formula  space group  case  functional  remark  largest shift of a host atom [Å]
NZnZr3  Cmcm  neutral Zr monovacancy (14-fold site), periodic cell with 30 atoms  r2SCAN meta-GGA  -  0.188
C6Ge5Si3  P1  neutral Ge self-interstitial, periodic cell with 28 atoms  r2SCAN meta-GGA  -  1.210
WMo3S2Te6  Imm2  neutral W interstitial, 24-atom cell  r2SCAN+rVV10  doubtful: the cells may differ in a second way, such as a distortion that only some of them made, so their differences needn't come from the stated change  1.259